First-principles data

R-3m PtTe(0001) on P-4m2 Si3Ge(210) [diamond structure (310)]
functional: r²SCAN+rVV10
remark: this method failed a lab check: work of separation
work of separation: 0.94 J/m²

SnTe(100) (Fm-3m)/HfSiO<sub>4</sub>(110) (I4<sub>1</sub>/amd) interface
functional: r²SCAN+rVV10
work of separation: 0.31 J/m²
shortest distance across: 2.83 Å
interface dipole: 0.08 eV

Co(0001)/Y<sub>2</sub>O<sub>3</sub>(110) (bixbyite structure) interface
functional: r²SCAN+rVV10
remark: this method failed a lab check: a work of adhesion's change between two substrates
work of separation: 1.30 J/m²
work of adhesion (at most twice the metal's surface energy): 1.30 J/m²
contact angle: 119 degrees

YB<sub>2</sub>(10-11) (P6/mmm)/Y<sub>2</sub>C(0001) (R-3m) interface
functional: r²SCAN+rVV10
work of separation: 2.10 J/m²
shortest distance across: 2.73 Å
contact potential: -0.70 eV

Hf(0001) (P6<sub>3</sub>/mmc)/MnPt(101) (P4/mmm) interface
functional: r²SCAN+rVV10
work of separation: 4.18 J/m²
shortest distance across: 2.60 Å
contact potential: -0.38 eV

GaAs(110) (F-43m)/HgCdO<sub>2</sub>(11-1) (C2/m) interface
functional: r²SCAN+rVV10
work of separation: 0.78 J/m²
shortest distance across: 1.82 Å
interface dipole: 0.37 eV

RuAl(110) on CaWO4(001) (scheelite structure)
functional: r²SCAN+rVV10
remark: this method failed its lab check
work of separation: 0.86 J/m²
work of adhesion (at most twice the metal's surface energy): 0.86 J/m²
contact angle: 133 degrees

YZn(100) (Pm-3m)/ZnS(110) (F-43m) interface, lattice match 2
functional: r²SCAN+rVV10
remark: this method failed a lab check: work of separation
work of separation: 1.92 J/m²

HfIr<sub>3</sub>(110) (Pm-3m)/ScAl<sub>3</sub>N<sub>4</sub>(010) (Cm) [wurtzite (11-20)] interface
functional: r²SCAN+rVV10
remark: this method failed a lab check: work of separation
work of separation: 2.57 J/m²

PtGe(001) (Pnma)/Cu<sub>2</sub>ZnSiTe<sub>4</sub>(001) (I-42m) interface
functional: r²SCAN+rVV10
remark: this method failed a lab check: work of separation
work of separation: 0.867 J/m²

YAlO<sub>3</sub>(100) (Pnma)/ZrO<sub>2</sub>(110) (Pca2<sub>1</sub>) interface
functional: r²SCAN+rVV10
work of separation: 2.54 J/m²
shortest distance across: 1.93 Å
interface dipole: 1.27 eV

Al(111) (Fm-3m)/Te<sub>2</sub>O<sub>5</sub>(001) (P2<sub>1</sub>) interface
functional: r²SCAN+rVV10
remark: this method failed a lab check: work of separation
work of separation: 3.00 J/m²

Ta(110)/ZrO<sub>2</sub>(−111) (baddeleyite structure) interface
functional: r²SCAN+rVV10
remark: this method failed a lab check: a work of adhesion's change between two substrates
work of separation: 2.12 J/m²
work of adhesion (at most twice the metal's surface energy): 2.12 J/m²
contact angle: 105 degrees

Ni(111)/TiSi<sub>2</sub>(111) (C54 structure) interface
functional: r²SCAN+rVV10
remark: this method failed its lab check
work of separation: 3.59 J/m²
work of adhesion (at most twice the metal's surface energy): 3.59 J/m²
contact angle: 63 degrees

BaPdS<sub>2</sub>(110) (Cmcm)/CdSe(110) (F-43m) interface
functional: r²SCAN+rVV10
work of separation: 0.54 J/m²
shortest distance across: 2.60 Å
interface dipole: -1.84 eV

Ni<sub>3</sub>P(100) (I-4)/ScN(100) (Fm-3m) interface
functional: r²SCAN+rVV10
remark: this method failed a lab check: work of separation
work of separation: 2.37 J/m²

P4/mmm CoPt(001) on P4/nmm WO3(001)
functional: r²SCAN+rVV10
remark: this method failed a lab check: work of separation
work of separation: 1.60 J/m²

In(101)/KTaO<sub>3</sub>(110) (cubic perovskite structure) interface
functional: r²SCAN+rVV10
remark: this method failed a lab check: a work of adhesion's change between two substrates
work of separation: 0.51 J/m²
work of adhesion (at most twice the metal's surface energy): 0.51 J/m²
contact angle: 91 degrees

Pm-3m LaPd3(110) on P63/mmc Mo2GaC(10-10), fit 2
functional: r²SCAN+rVV10
work of separation: 2.67 J/m²
shortest distance across: 2.10 Å
contact potential: -0.121 eV

ZnF<sub>2</sub>(100) (P4<sub>2</sub>/mnm)/SnO<sub>2</sub>(110) (P4<sub>2</sub>/mnm) interface, lattice match 4
functional: r²SCAN+rVV10
work of separation: 1.54 J/m²
shortest distance across: 1.90 Å
interface dipole: 0.0721 eV

WC(10-10) (P-6m2)/AgCl(100) (Fm-3m) interface
functional: r²SCAN+rVV10
remark: this method failed a lab check: work of separation
work of separation: 1.03 J/m²

Os(0001)/MoN-terminated MoN(11−20) (δ-MoN structure) interface
functional: r²SCAN+rVV10
work of separation: 4.46 J/m²
work of adhesion (at most twice the metal's surface energy): 4.46 J/m²
contact angle: 77.0 degrees
spacing: 2.04 Å

Sb<sub>2</sub>Te<sub>2</sub>Se(0001) (R-3m)/Bi<sub>2</sub>Se<sub>3</sub>(0001) (R-3m) interface
functional: r²SCAN+rVV10
work of separation: 0.317 J/m²
shortest distance across: 3.77 Å
interface dipole: -0.217 eV

Co<sub>2</sub>Al<sub>9</sub>(001) (P2<sub>1</sub>/c)/Pd<sub>3</sub>Sn(100) (Pm-3m) interface
functional: r²SCAN+rVV10
work of separation: 5.15 J/m²
shortest distance across: 2.50 Å
contact potential: -0.83 eV

Cu(111) (Fm-3m)/Pt(111) (Fm-3m) interface, lattice match 2
functional: r²SCAN+rVV10
work of separation: 4.01 J/m²
shortest distance across: 2.44 Å
contact potential: -0.817 eV

HfO<sub>2</sub>(011) (Pbca)/InF<sub>3</sub>(01-12) (R-3c) interface
functional: r²SCAN+rVV10
work of separation: 1.41 J/m²
shortest distance across: 2.07 Å
interface dipole: -0.556 eV

SrTe(100) (Fm-3m)/NaI(100) (Fm-3m) interface
functional: r²SCAN+rVV10
work of separation: 0.565 J/m²
shortest distance across: 3.19 Å
interface dipole: 0.148 eV

MgI<sub>2</sub>(01-11) (P-3m1)/MnF<sub>2</sub>(100) (P4<sub>2</sub>/mnm) interface
functional: r²SCAN+rVV10
work of separation: 0.35 J/m²
shortest distance across: 1.97 Å
interface dipole: -0.26 eV

Mo<sub>2</sub>N(001) (I4<sub>1</sub>/amd)/ZnF<sub>2</sub>(100) (P4<sub>2</sub>/mnm) interface
functional: r²SCAN+rVV10
remark: this method failed a lab check: work of separation
work of separation: 1.76 J/m²

SmRh(100) (Pm-3m)/Ti<sub>2</sub>AlN(0001) (P6<sub>3</sub>/mmc) interface
functional: r²SCAN+rVV10
work of separation: 5.03 J/m²
shortest distance across: 2.33 Å
contact potential: -0.54 eV

Mo<sub>2</sub>B(001) (I4/mcm)/TiAl(001) (P4/mmm) interface
functional: r²SCAN+rVV10
work of separation: 5.93 J/m²
shortest distance across: 2.42 Å
contact potential: 0.47 eV

CuAu(101)/BAs(110) (zinc blende structure) interface
functional: r²SCAN+rVV10
remark: this method failed its lab check
work of separation: 1.94 J/m²
work of adhesion (at most twice the metal's surface energy): 1.94 J/m²
contact angle: 68 degrees